Task: estimate the r²SCAN result for monoclinic Ti3NiPd3As4 (space group Pm, No. 6).
Answer: bulk modulus B_0 141 GPa

Task: estimate the r²SCAN result for trigonal La2RhPd3Sn2 (space group P3m1, No. 156).
Answer: average Bader volume of La 21.5 Å3, average Bader volume of Rh 21.8 Å3, average Bader volume of Pd 21.5 Å3 and average Bader volume of Sn 23.1 Å3

Q: What does r2SCAN+rVV10 give for the Mössbauer hyperfine parameters of 155Gd in monoclinic KGdGeSe4 (space group P21, No. 4)?
A: The Gd isomer shift relative to the SmPd3 source is 0.57 mm/s, the gadolinium nuclear quadrupole coupling e²Qq is -3.17 mm/s, the EFG tensor eigenvalue V_zz for Gd is -7.20 ×10²¹ V/m² and the EFG asymmetry (Gd) is 0.48.

Task: estimate the r2SCAN with HSE06 band edges result for the Hf5Sn3/GaN(000-1) metal-semiconductor junction (remark: this method failed its lab check).
Answer: φ_Bn 1.26 eV and φ_Bp 1.89 eV

Task: estimate the r2SCAN+D4 result for orthorhombic NbSeS (space group Pnma, No. 62).
Answer: energy barrier for interlayer sliding 1.89 meV/Å² and interlayer slip barrier (harder-to-shear interface if there are two) 1.89 meV/Å²

Q: What does r2SCAN+U give for monoclinic Cu3MgFe2O8 (space group C2/m, No. 12)?
A: The mean atomic volume is 10.3 Å3/atom.

Q: What does HSE give for substitutional Ge on the Si site in N57.14Si42.86 glass (mean over sites) (remark: this method failed its lab check in oxides; a learned potential made the glass; only 1 of 6 sites gave a value)?
A: The U_eff = E(q+1) + E(q−1) − 2E(q) at q = -1 is -0.87 eV.

Q: What does GGA-PBEsol give for SiGe5N8 (space group Cc)?
A: The Γ-point frequency of the computational cell's topmost phonon branch is 930.1 1/cm and the energy relative to the composition-weighted average of Si3N4 and Ge3N4 in their P31c forms is 0.110 meV per atom.

Q: What does r²SCAN give for orthorhombic trilithium tantalate (space group Pmn21, No. 31)?
A: The atomization energy per atom with SOC is 5.62 eV atom⁻¹.

Task: estimate the r2SCAN+rVV10 result for orthorhombic SrSnOTe (space group Pbcm, No. 57).
Answer: effective mass of electrons 0.50 m₀

Q: What does r²SCAN give for orthorhombic Ti4SiC2 (space group Cmcm, No. 63)?
A: The net magnetic moment μ is 0.00 μB/atom.

Task: estimate the r²SCAN result for the (101) face of infinite-layer SrCuO2 (space group P4/mmm, No. 123) (terminated by half a plane of O over SrCuO).
Answer: surface relaxation Δz of the outer O atoms (relative to the slab center, outward positive) -0.34 Å

Q: What does HSE give for TlY3O6 (space group R-3)?
A: The calculated minimum direct band gap is 3.77 eV and the calculated SOC-corrected band gap is 3.66 eV.

Q: What does r²SCAN give for monoclinic Sc7C2Cl10 (space group C2/m, No. 12)?
A: The shear modulus μ is 25.5 GPa, the Young's modulus E is 61.6 GPa, the lateral contraction ratio ν is 0.21, the theoretical density is 2.97 g/cm^3, the B is 33.7 GPa and the elastic anisotropy (universal index) is 0.71.

Task: estimate the r2SCAN+rVV10 result for monoclinic barium trifluoromethanesulfonate (space group C2/c, No. 15).
Answer: √⟨u²⟩ per Cartesian component for Ba at 298 K 0.142 Å, √⟨u²⟩ per Cartesian component for C at 298 K 0.185 Å, √⟨u²⟩ per Cartesian component for S at 298 K 0.135 Å, √⟨u²⟩ per Cartesian component for O at 298 K 0.162 Å and √⟨u²⟩ per Cartesian component for F at 298 K 0.246 Å

Q: What does r2SCAN+rVV10 give for trigonal RbSrYCl6 (space group P-31c, No. 163)?
A: The energy above the ground-state hull is 53 meV per atom, the cohesive energy (E_coh) is 4.34 eV atom⁻¹ and the theoretical density is 2.60 g/cm^3.

Q: What does r2SCAN+rVV10 give for an Au(001)/PdSi(111) (MnP structure) stack?
A: The ideal work of separation is 2.30 J m-2, the work of adhesion (capped at twice the metal surface energy) is 2.30 J m-2, the contact angle is 49 deg and the equilibrium interface separation d_eq is 1.74 Å.

Task: estimate the r²SCAN result for La-doped Cu at 500 K.
Answer: grain boundary segregation free energy -1.93 eV, lowest site segregation energy ΔE_seg -2.42 eV and change in crystal volume due to one solute atom 22.4 Å3

Q: What does r²SCAN give for orthorhombic La2MnRh2 (space group Immm, No. 71)?
A: The DOS near E_F (about ±0.4 eV) is 0.748 states/eV per atom, the spin polarization near E_F is -23.00 % and the largest single-site spin moment (m_max) is 3.997 μ_B.

Q: What does r2SCAN+U give for triclinic Co2Fe3Sn(PO4)6 (space group P1, No. 1)?
A: The Co 3d projected DOS at the Fermi level (states/eV per Co atom) is 1.15, the Fe 3d projected DOS at the Fermi level (states/eV per Fe atom) is 0.062, the Sn 5s projected DOS at the Fermi level (states/eV per Sn atom) is 0.001, the Sn 5p projected DOS at the Fermi level (states/eV per Sn atom) is 0.004, the P 3p projected DOS at the Fermi level (states/eV per P atom) is 0.003 and the O 2p projected DOS at the Fermi level (states/eV per O atom) is 0.23.

Q: What does Boltzmann equation in r2SCAN give for trigonal Na2YO2F (space group P-3m1, No. 164) (temperature: 300)?
A: The r2SCAN direction-averaged lattice thermal conductivity κ_L at 300 K is 6.3 W/(m K), the smallest principal value of the lattice thermal conductivity tensor at 300 K from the Boltzmann transport equation with r²SCAN is 2.68 W/(m K), the lattice thermal conductivity anisotropy ratio κ_max/κ_min at 300 K (BTE, r2SCAN) is 3.02, the mean fractional phonon linewidth at T = 300 K from r²SCAN Boltzmann transport calculations is 3.00 % and the proportion of κ_L due to wave-like phonon tunnelling at 300 K (Boltzmann equation, r2SCAN) is 4.00 %.

Q: What does r²SCAN give for hexagonal CuZn15 (space group P-6m2, No. 187)?
A: The optical reflectivity R at 450 nm is 82 %, the optical reflectivity R at 550 nm is 77 %, the optical reflectivity R at 633 nm is 75 % and the optical reflectivity R at 650 nm is 74 %.

Task: estimate the GGA-PBEsol result for trigonal Ag2SrO2 (space group P-3m1, No. 164).
Answer: enthalpy of formation -1.06 eV atom⁻¹

Task: estimate the r²SCAN result for tetragonal scheelite bismuth vanadium tetraoxide (space group I41/a, No. 88) (at 300 K).
Answer: phonon frequency below which 50% of the heat is carried 129 1/cm and phonon frequency below which 90% of the heat is carried 374 1/cm

Q: What does PET-OMat-S (machine-learned potential) give for tetragonal Ag4SnSb (space group P4/mmm, No. 123)?
A: The enthalpy of formation is 0.04 eV atom⁻¹.

Q: What does HSE give for tetragonal Cs2K2OIBr (space group I4mm, No. 107)?
A: The mean atomic volume is 39.2 Å3/atom.

Q: What does r²SCAN give for the (101) face of tetragonal RhCu2Al3 (space group P4/mmm, No. 123) (11.4 Å film)?
A: The surface energy γ is 1.71 J m-2.

Q: What does r²SCAN give for the (331) surface of Zr4Pd2N (space group Fd-3m)?
A: The surface energy γ is 2.06 J m-2.

Q: What does HSE12s give for monoclinic Hf2TiS4Se2 (space group C2/m, No. 12) (remark: doubtful: the run may have ended in a false, metastable or unconverged electronic or spin state)?
A: The calculated E_gap is 1.09 eV.

Task: estimate the r²SCAN result for rhombohedral Ag2Ga13 (space group R-3m, No. 166).
Answer: shortest Ga–Ga distance 2.52 Å and minimum Ag–Ga interatomic distance 2.78 Å

Q: What does r²SCAN give for the (100) surface of rammelsbergite (NiAs2) (space group Pnnm) (ending in As over Ni)?
A: The vacuum work function is 4.83 eV.

Q: What does r²SCAN give for banalsite (Na2BaAl4Si4O16) (space group Iba2, No. 45)?
A: The average phonon frequency of the Na atoms is 173 1/cm, the average phonon frequency of the Ba atoms is 104 1/cm, the average phonon frequency of the Al atoms is 491 1/cm, the average phonon frequency of the Si atoms is 601 1/cm and the average phonon frequency of the O atoms is 508 1/cm.